{"compound": "Al4InBP6", "space_group": "P3m1, #156", "method": "DFT-PBEsol", "transverse speed of sound in a polycrystal [km/s]": 3.784, "elastic Debye temperature [K]": 464.9}
{"compound": "Ca4ZnFe3Si8O24", "space_group": "P2", "method": "r2SCAN+U", "electron density of states mass [m_e]": 0.34, "effective density of conduction states at 300 K [per cm³]": 4.9e+18, "distance to the next conduction band of its spin [eV]": 0.10, "distance to the conduction bottom of the other spin [eV]": 0.05, "hole mass [m_e]": 17, "hole density of states mass [m_e]": 7.0}
{"compound": "Rb3K2CuSb2 (rubidium potassium copper antimonide)", "space_group": "R-3m, #166", "method": "M06-SX", "calculated widest gap near the Fermi level [eV]": 1.582, "calculated gap between filled and empty levels [eV]": 1.582}
{"compound": "amorphous aluminum hafnium silicon lanthanum oxynitride (Al0.7Hf0.13Si0.09La0.08O1.447N0.109)", "method": "r2SCAN+rVV10", "remark": "a learned potential made the glass; this method failed its lab check; its conductivities tend to be low", "Allen-Feldman thermal conductivity (100 K) [W/(m K)]": 0.402, "Allen-Feldman thermal conductivity (150 K) [W/(m K)]": 0.622, "Allen-Feldman thermal conductivity (200 K) [W/(m K)]": 0.794, "Allen-Feldman thermal conductivity (250 K) [W/(m K)]": 0.923, "Allen-Feldman thermal conductivity (400 K) [W/(m K)]": 1.14, "Allen-Feldman thermal conductivity (500 K) [W/(m K)]": 1.21}
{"compound": "β-Be3N2", "method": "r2SCAN+rVV10", "bulk modulus [GPa]": 224}
{"compound": "Ca-Au-Al compound CaAuAl4", "space_group": "Cmcm, #63", "method": "DFT-r2SCAN", "resistivity times mean free path along worst axis [×10⁻¹⁶ Ω m²]": 36.5}
{"compound": "amorphous-SiO2/mostly crystalline HfO2 interface with an oxide layer of P and Y in a 50:50 ratio", "method": "DFT-r2SCAN", "remark": "a learned potential made the glass", "threshold shift [V]": -0.352, "added thickness [Å]": 3.236, "energy per cation from its crystalline oxide [eV]": -0.652}
{"compound": "Nb5V5Cr2", "space_group": "Pmma", "system": "2 + 2 superlattice", "method": "MACE-MPA-0 (machine-learned potential)", "formation energy [eV/atom]": 0.0}
{"compound": "FeIr3", "space_group": "I4/mmm", "method": "DFT-r2SCAN", "plasma frequency [eV]": 5.43, "rms Fermi velocity [×10⁵ m/s]": 5.05, "resistivity times mean free path [×10⁻¹⁶ Ω m²]": 9.28, "lowest plasma frequency [eV]": 4.61, "highest plasma frequency [eV]": 5.80, "resistivity times mean free path along best axis [×10⁻¹⁶ Ω m²]": 8.71}
{"compound": "La2Po5O13", "space_group": "I-4m2, #119", "method": "DFT-HSE06", "remark": "without LO-TO splitting", "highest zone-center phonon [cm-1]": 565}
{"compound": "nickel ditelluride contact to 1L tungsten disulfide", "method": "r2SCAN+rVV10", "unrelaxed work of separation [J/m²]": 0.299, "spacing [Å]": 3.49, "work function of the contact [eV]": 4.66, "change of vacuum level on adding the sheet [eV]": 0.0114}
{"compound": "InBr (indium bromide)", "space_group": "Cmcm, #63", "method": "r2SCAN+rVV10", "bulk modulus [GPa]": 21}
{"compound": "Cu6SnWSe8 (copper tin tungsten selenide)", "space_group": "F-43m, #216", "system": "magnesium at the copper position (MgCu)", "method": "DFT-HSE06", "remark": "further charges may be stable", "transition level above valence band (+1/0) [eV]": 0.87, "transition level below conduction band (+1/0) [eV]": 0.18}
{"compound": "AgScV2O7", "space_group": "C2", "system": "holes", "method": "r2SCAN with spin–orbit coupling", "Seebeck coefficient at 300 K (doping 1e+18 per cm³) [μV/K]": 636, "Seebeck coefficient at 300 K (doping 1e+19 per cm³) [μV/K]": 438, "Seebeck coefficient at 300 K (doping 1e+20 per cm³) [μV/K]": 246, "Seebeck coefficient at 300 K (doping 1e+21 per cm³) [μV/K]": 91}
{"compound": "LiClO4·3H2O", "space_group": "P63mc, #186", "method": "r2SCAN+rVV10", "field gradient Vzz (Li) [×10²¹ V/m²]": 0.029, "field gradient's asymmetry (Li)": 0.00, "quadrupole coupling size (Li) [MHz]": 0.028, "highest NQR line (Li) [MHz]": 0.014, "field gradient Vzz (H) [×10²¹ V/m²]": 3.99, "field gradient's asymmetry (H)": 0.12}
{"compound": "CuO (copper oxide)", "space_group": "I4/m, #87", "method": "DFT-HSE06", "calculated band gap [eV]": 2.8}
{"compound": "alpha-NaFeO2-type SrHfN2", "space_group": "R-3m", "system": "Sr vacancy, in the growth that favours it most", "method": "r2SCAN with HSE06 band edges", "formation energy with Fermi level at valence band top (charge +3) [eV]": 2.07, "formation energy with Fermi level at valence band top (charge +1) [eV]": 2.98, "formation energy with Fermi level at valence band top (charge -2) [eV]": 3.31}
{"compound": "Rb2O2 (rubidium oxide)", "space_group": "Immm, #71", "method": "DFT-r2SCAN", "mean Bader basin volume (Rb) [Å³]": 26.2, "mean Bader basin volume (O) [Å³]": 16.5}
{"compound": "triclinic NbS3", "system": "freestanding sheet, 1L", "method": "HSE06+D3", "cleavage energy [J/m2]": 0.3}
{"compound": "TlCuTe", "space_group": "P-6m2", "method": "r2SCAN+rVV10", "electrons per atom (filled shells, Tl 6s)": 1.9, "band centre from the Fermi level (filled shells, Tl 6s) [eV]": -5.34, "electrons per atom (filled shells, Tl 6p)": 1.2, "electrons per atom (filled shells, Cu 3d)": 9.8, "band centre from the Fermi level (filled shells, Cu 3d) [eV]": -2.57, "electrons per atom (filled shells, Te 5s)": 1.7}
{"compound": "C6H4CsNO3", "space_group": "P21/c, #14", "method": "r2SCAN+rVV10 shifted to the HSE06 gap", "refractive index at long wavelengths": 1.74, "electronic permittivity": 3.04, "refractive index at 589 nm": 1.80, "birefringence at long wavelengths": 0.277, "birefringence at 589 nm": 0.340, "Abbe number": 18}
{"compound": "Ru2SmCP", "space_group": "Cmcm, #63", "method": "DFT-r2SCAN", "formation energy [eV/atom]": -0.8}
{"compound": "Sc2Ba3O5S", "space_group": "P4/mmm, #123", "method": "DFT-r2SCAN", "rms displacement along one axis at 0 K (Ba) [Å]": 0.038, "rms displacement along one axis at 0 K (Sc) [Å]": 0.040, "rms displacement along one axis at 0 K (O) [Å]": 0.062, "rms displacement along one axis at 0 K (S) [Å]": 0.063}
{"compound": "AgIn15Sn16O56 (silver indium tin oxide)", "space_group": "R-3, #148", "method": "DFT-r2SCAN", "density [g/cm³]": 7.14, "cohesive energy [eV/atom]": 4.56}